{"compound": "Ag2SiTe3", "space_group": "Imm2", "method": "r2SCAN meta-GGA", "unit cell volume (Z = 2) [Å³]": 366.2, "volume per atom [Å³]": 30.51}
{"compound": "Pd2Zn3", "space_group": "R-3m", "method": "PET-MAD-S 1.6 (machine-learned potential)", "unit cell volume (hexagonal axes) [Å³]": 211.1, "number of formula units Z": 3, "volume per atom [Å³]": 14.07}
{"compound": "Ga3SeS2", "space_group": "C2/m", "method": "SevenNet-l3i5+D3(BJ) (machine-learned potential)", "unit cell volume [Å³]": 541.8, "number of atoms in the cell": 24, "volume per atom [Å³]": 22.58}
{"compound": "ZnSe", "space_group": "P63/mmc", "method": "PW91", "unit cell volume [Å³]": 77.59, "number of atoms in the cell": 4}
{"compound": "Ti5Co", "space_group": "Cmmm", "method": "PET-OMat-S (machine-learned potential)", "unit cell volume [Å³]": 189.7, "number of formula units Z": 2}
{"compound": "CsW3O9", "space_group": "P6/mmm", "method": "PET-OMat-S (machine-learned potential)", "unit cell volume [Å³]": 191.6, "number of formula units Z": 1}
{"compound": "VPdN2", "space_group": "I-42d", "method": "r2SCAN meta-GGA", "unit cell volume (16 atoms) [Å³]": 190.5}
{"compound": "MnPd2F6", "space_group": "Aea2", "method": "r²SCAN+U", "unit cell volume [Å³]": 447.8, "number of atoms in the cell": 36, "volume per atom [Å³]": 12.44}